Computed values

Task: estimate the hybrid DFT (HSE06) result for K2S2O6 (space group P321).
Answer: electronic permittivity 2.15, refractive index 1.47, birefringence 0.059, reflectance below the gap 0.036 and electronic polarisability 11.5 Å³ per formula unit
Measurements on K2S2O6 (P321) find a refractive index of 1.455 (trigonal).

Q: What does r²SCAN+rVV10 give for amorphous Zr0.51Ba0.28Ti0.21O1.72 (remark: a learned potential made the glass; this method failed its lab check; its conductivities tend to be low)?
A: The Allen-Feldman thermal conductivity (100 K) is 0.372 W/(m K), the Allen-Feldman thermal conductivity (150 K) is 0.511 W/(m K), the Allen-Feldman thermal conductivity (200 K) is 0.612 W/(m K), the Allen-Feldman thermal conductivity (250 K) is 0.683 W/(m K), the Allen-Feldman thermal conductivity (400 K) is 0.797 W/(m K) and the Allen-Feldman thermal conductivity (500 K) is 0.831 W/(m K).

Task: estimate the r²SCAN+U result for Na2SrV3O9 (space group P21/c).
Answer: electrons per atom (filled shells, V 3d) 3.0, band centre from the valence band top (filled shells, V 3d) -4.29 eV, electrons per atom (filled shells, O 2p) 4.9 and band centre from the valence band top (filled shells, O 2p) -3.50 eV

Task: estimate the DFT (r2SCAN) result for Sc4O (space group Cmce, no. 64).
Answer: elastic constant (C44) 49.2 GPa, elastic constant (C55) 49.5 GPa and elastic constant (C66) 21.0 GPa

Task: estimate the r²SCAN+rVV10 result for C12H8F2N2 (space group P21/c, no. 14).
Answer: mean Bader charge (C) 0.14 e, mean Bader charge (H) 0.09 e, mean Bader charge (N) -0.52 e and mean Bader charge (F) -0.69 e

Task: estimate the DFT (r2SCAN) result for kappa-Zr9Mo4O3 (at 300 K).
Answer: frequency below which heat is carried (50%) 60 cm-1 and frequency below which heat is carried (90%) 126 cm-1

Task: estimate the DFT (r2SCAN) result for the 99Ru Mössbauer parameters of Cd2Ru(CN)6 (cadmium hexacyanoruthenate(II)) (space group P-31m, no. 162).
Answer: isomer shift against Ru metal (Ru) 0.01 mm/s, quadrupole coupling (Ru) -0.19 mm/s, field gradient Vzz (Ru) -2.51 ×10²¹ V/m² and field gradient's asymmetry (Ru) 0.00

Q: What does AMSET without the carriers' screening of phonons (r²SCAN's bands fitted to HSE06's, with spin-orbit coupling) give for AgAuSiSe3 (space group Cc)?
A: The mobility of electrons at 600 K by AMSET is 34 cm²/(V s), the Seebeck coefficient with 10¹⁹ electrons per cm³ at 600 K by AMSET is -290 μV/K, the mobility of electrons at 600 K by AMSET along the second-best axis is 27 cm²/(V s), the rate at which polar phonons scatter electrons in the pure crystal at 600 K is 92.5 per ps, the share of polar phonons in the pure crystal's scattering of electrons at 600 K is 88 % and the ratio of the best axis's peak power factor with electrons at 600 K by AMSET to the worst axis's at that doping is 1.8.

Task: estimate the r²SCAN+rVV10 result for BaIr (space group R-3m, no. 166).
Answer: volume 35.5 Å³ per atom

Q: What does r²SCAN+U give for RbNpWO6 (space group Imma, no. 74)?
A: The volume is 17.3 Å³ per atom.

Task: estimate the r²SCAN+rVV10 with HSE06 band edges result for antifluorite Na2O(110)/tetragonal CdZnTe2(100) [zincblende (110)].
Answer: valence offset (film less substrate) -1.19 eV and conduction offset (film less substrate) 0.88 eV

Task: estimate the DFT (r2SCAN) result for ordered Ba0.5Sr0.5Mg0.5Zn0.5 (space group F-43m, no. 216).
Answer: permittivity at 633 nm (ε1) -5.6 and permittivity at 633 nm (ε2) 12

Task: estimate the r²SCAN and r²SCAN+rVV10 result for BaTe2F10 (space group C2/c).
Answer: static dielectric constant 7.9

Task: estimate the r²SCAN with HSE06 band edges result for F_O in 2H delafossite silver aluminum oxide (in equilibrium with the phases into which the crystal would decompose) (remark: further charges may be stable).
Answer: formation energy with Fermi level in mid gap 1.31 eV

Task: estimate the DFT (r2SCAN) result for La3NbO4Se2F2 (space group Pnma, no. 62).
Answer: electron density of states mass 5.0 m_e, effective density of conduction states at 300 K 2.8e+20 per cm³, distance to the next conduction band 0.00 eV, hole mass 1.3 m_e, hole density of states mass 2.8 m_e and effective density of valence states at 300 K 1.2e+20 per cm³

Task: estimate the r²SCAN+U shifted to the HSE06 gap result for UTiF6 (space group Immm, no. 71).
Answer: refractive index at 589 nm (along a) 0.10, refractive index at 589 nm (along b) 0.01 and refractive index at 589 nm (along c) 0.89

Q: What does DFT (r2SCAN) give for Pd2In2Bi (space group P4/mbm)?
A: The unscreened plasma energy of free electrons is 5.99 eV, the least unscreened plasma energy over polarisations is 5.73 eV, the lowest plasmon is 10.74 eV, the plasmonic quality −ε1/ε2 at 633 nm is 0.58, the sunlight absorbed by an opaque piece is 28 % and the daylight through a 10 nm film is 18 %.

Q: What does r²SCAN shifted to the HSE06 gap give for K2Ru(OH)6 (space group P-1, no. 2)?
A: The calculated onset above band gap is 0.16 eV, the onset of direct absorption at 10 per μm is 4.92 eV, the direct absorption at 589 nm is 0.00 per μm and the efficiency of an ideal solar cell 0.5 μm thick by direct absorption is 8.3 %.

Task: estimate the r²SCAN+U result for NaZn(SO4)F (space group C2/c, no. 15).
Answer: magnetic moment 0.00 μB per atom

Q: What does DFT (r2SCAN) give for ScCo4Ga3 (space group P4/mmm)?
A: The Curie Weiss temperature is -305 K.

Task: estimate the r²SCAN+rVV10 result for OsOF4 (space group P21/c).
Answer: electrons per atom (filled shells, Os 5d) 4.9, band centre from the valence band top (filled shells, Os 5d) -5.39 eV, electrons per atom (filled shells, O 2p) 4.2, band centre from the valence band top (filled shells, O 2p) -5.03 eV, electrons per atom (filled shells, F 2p) 5.5 and band centre from the valence band top (filled shells, F 2p) -4.65 eV

Task: estimate the r²SCAN+rVV10 result for Y4SiPTe2 (space group P2/m, no. 10).
Answer: colour CIELAB (L*) 64, colour CIELAB (a*) 3, colour CIELAB (b*) 1 and colour CIELAB (C*) 3

Task: estimate the DFT (PBEsol) result for neutral Va_Al in sodalite-type Cd4Al6O12S (46-atom cell, from the pure elements).
Answer: formation energy 13.50 eV

Q: What does DFT (r2SCAN) give for Ca4TlPbN2 (space group Amm2, no. 38)?
A: The absorption of a small sphere in water (400 to 700 nm) is 24 μm²/μm³ and the absorption of a small sphere in water (700 to 1350 nm) is 3.6 μm²/μm³.